[DFT-r2SCAN] rhombohedral LaAl₃(BO₃)₄ [R32]: u_rms of O along c at 298 K = 0.081 angstrom, root-mean-square displacement of oxygen perpendicular to the c axis at 298 K = 0.068 angstrom
[r²SCAN+rVV10] cubic BeSe(110) on top of HfO₂(010) [Pbca], lattice match 3: interfacial work of separation = 0.659 J/m², minimum interfacial distance = 1.58 angstrom, interface dipole Δ = 0.713 eV
[DFT-PBEsol] tetragonal ScPdIn₂ [P4/mmm] (remark: doubtful): average DOS within approximately ±0.2 eV of the Fermi level = 0.702 states/eV per atom
[DFT-r2SCAN] monoclinic zirconium(IV) selenide [P2₁/m]: low-frequency dielectric constant = 19.3
[DFT-r2SCAN] Na2C3O2 [C2/c]: computed bandgap = 4.00 eV
[Boltzmann equation in PET-OMat, on a structure that the potential relaxed and DFT didn't] cubic manganese gallium oxide [Fd-3m], temperature: 300, grain: 50: coherence (tunnelling) conductivity normalised to total κ_L at 300 K (BTE, MLIP force constants) = 6.07 %, four-phonon scattering fraction for heat-carrying phonons at 300 K (BTE, MLIP) = 4.4 %, MFP below which phonons contribute 50% of κ_lat at 300 K (ML potential, BTE) = 66.3 nm, aa component of the lattice thermal conductivity tensor at 300 K (phonon Boltzmann equation, ML interatomic potential) = 12.23 W/(m·K), BTE-calculated LTC along the b axis at 300 K using a machine-learning force field (MLFF) = 12.23 W/(m·K), κ_L along c at 300 K (MLIP-BTE) = 12.23 W/(m·K)
[r²SCAN with HSE06 band edges] tetragonal thorium oxide selenide [P4/nmm], Se_O center: (+1/0) thermodynamic transition level above the valence band edge = 0.03 eV, (+1/0) thermodynamic transition level below the conduction band edge = 1.58 eV
[DFT-PBEsol] trigonal Sn₃Ge₄C [P3m1]: lowest optical-branch frequency at the BZ center (negative for an imaginary mode) = 31.27 1/cm
[DFT-r2SCAN] Y3Ni8Pd [R3m]: net magnetization = 0.14 μB/atom
[PBEsol+DMFT] Ba2Nb3O8 [C2/m]: computed bandgap = 0.00 eV
[DFT-PBEsol] Al2BN2P [P3m1]: average DOS within approximately ±0.4 eV of the Fermi level = 0.173 states/eV per atom
[DFT-PBEsol] trigonal Ca₂Bi₂Mg₂O₉ [P-3c1]: net magnetization = 0.00 μB/atom
[MEAM (force field)] PtNi4 [I4/m], +2.4% biaxial strain in the (001) plane: volume per atom = 12.0 Å3/atom
[r²SCAN+rVV10 shifted to the HSE06 gap] orthorhombic BaAgP [Cmcm]: long-wavelength refractive index = 3.29, optical dielectric constant = 10.9, index of refraction n for 589 nm light = 3.70, long-wavelength refractive-index anisotropy = 0.381, birefringence at 589 nm = 0.402, direct absorption onset at α = 1 μm⁻¹ = 0.67 eV
[DFT-r2SCAN] monoclinic Ru₂Ir₃ [P2₁/m]: volume-specific absorption cross-section σ_abs/V of a small sphere in H₂O (400–700 nm) = 6.4 μm²/μm³, volume-specific absorption cross-section σ_abs/V of a small sphere in H₂O (700–1350 nm) = 3.1 μm²/μm³
[SevenNet-l3i5 (machine-learned potential)] rhombohedral Cd₄Zn₃S₆Se [R3m], ε_biax = +0.5% in the (0001) plane (remark: without LO-TO splitting): maximum zone-center phonon frequency (no LO-TO splitting) = 307 1/cm